Calculated properties

Compound; Space group; Theory; Result
Ti3WAu2 intermetallic; P4/mmm, no. 123; GGA-PBEsol; "directionally averaged resistivity–mean free path product 9.805 10⁻¹⁶ Ω m²; basal-plane resistivity scaling figure of merit (ρ0λ) 8.704 10⁻¹⁶ Ω m²; ρλ along the c-axis 13.13 10⁻¹⁶ Ω m²; ν_VRH 0.365; polycrystalline P-wave velocity 4.383 km/s; transverse elastic wave velocity in the polycrystal 2.020 km/s"
LaTi2Ga2 intermetallic; I4/mmm, no. 139; r²SCAN; "directionally averaged resistivity–mean free path product 14.44 10⁻¹⁶ Ω m²; basal-plane resistivity scaling figure of merit (ρ0λ) 18.45 10⁻¹⁶ Ω m²; ρλ along the c-axis 10.07 10⁻¹⁶ Ω m²"